At the r2SCAN level, Li6SmRh [P4mm] (remark: 4f moments left out) shows a magnetic moment per formula unit of 0.00 μB. According to RS-DDH, C18H19Cl2FeN6O3S2 [Cc] (remark: another spin order may be lower) has a magnetic moment per formula unit of 5.00 μB. According to r2SCAN, Ba2SrTaO6 [I4/m] has a magnetic moment per formula unit of 1.0 μB. At the r2SCAN level, Mn3MoN4 [P-43m] shows a magnetic moment per formula unit of 0.00 μB. According to MS2, Ba2FePtO6 [Fm-3m] has a magnetic moment per formula unit of 5.98 μB. According to r2SCAN, V3Cu3O8 [R-3m] (remark: another spin order may be lower) has a magnetic moment per formula unit of 2.00 μB. According to r2SCAN, BaPdO2 [Cmcm] has a magnetic moment per formula unit of 0.00 μB. At the HSE06 level, AgSbS [Pnma] shows a magnetic moment per formula unit of 0.00 μB. According to r²SCAN+rVV10, Bi2SiTe5 [P-1] has a magnetic moment per formula unit of 0.00 μB. At the HSE06 level, SrCu6HgIn6O14 [R-3] shows a magnetic moment per formula unit of 0.00 μB. According to r²SCAN+rVV10, La5P4Te [Immm] has a magnetic moment per formula unit of 0.00 μB. According to HSE06, ZrSi2O6 [C2/c] has a magnetic moment per formula unit of 0.00 μB. At the r²SCAN+rVV10 level, Os2TaAl [Fm-3m] shows a magnetic moment per formula unit of 0.00 μB. At the r2SCAN level, TlY3F10 [Fm-3m] shows a magnetic moment per formula unit of 0.00 μB. According to r2SCAN, Ba2RhO4 [I4/mmm] (remark: the magnetic order is undecided) has a magnetic moment per formula unit of 1.13 μB. At the r2SCAN level, FeNiAl2 [R-3m] shows a magnetic moment per formula unit of 0.00 μB. According to r²SCAN+rVV10, Cu2Pd3Te4 [P1] has a magnetic moment per formula unit of 0.00 μB. According to r2SCAN, SrIrSi3 [I4mm] has a magnetic moment per formula unit of 0.00 μB. At the r2SCAN level, HfCrCo4 [F-43m] shows a magnetic moment per formula unit of 9.62 μB. According to HSE06, YFeB [P4/nmm] (remark: doubtful: the cell isn't fully relaxed) has a magnetic moment per formula unit of 2.25 μB. At the r2SCAN level, PdSiAs [P213] shows a magnetic moment per formula unit of 0.00 μB. According to MS2, VTaTe4 [P2/m] (remark: other calculations of this phase find no net moment) has a magnetic moment per formula unit of 1.63 μB. According to r2SCAN, SrYScO4 [P-62m] has a magnetic moment per formula unit of 0.00 μB. According to r2SCAN, Ca5Cu2 [C2/c] has a magnetic moment per formula unit of 0.00 μB. At the r²SCAN+rVV10 level, lithium hexafluoroarsenate (LiAsF6) [P42/m] shows a magnetic moment per formula unit of 0.00 μB. According to r2SCAN, Li2AsP [P21/c] has a magnetic moment per formula unit of 0.00 μB. According to r²SCAN+rVV10, LiSr2Sn3 [P6/mmm] has a magnetic moment per formula unit of 0.00 μB. At the r2SCAN level, Ag3Bi4AuCr16O56 [I4] shows a magnetic moment per formula unit of 0.00 μB. According to r²SCAN+rVV10, Ta7Nb2Bi [C2/m] has a magnetic moment per formula unit of 0.00 μB. At the r2SCAN level, Zr3Al3C5 [R3m] shows a magnetic moment per formula unit of 0.00 μB. According to r²SCAN+rVV10, Re(PO4)F [P-1] has a magnetic moment per formula unit of 0.00 μB. According to r2SCAN, Ga4AlN5 [P63mc] has a magnetic moment per formula unit of 0.00 μB.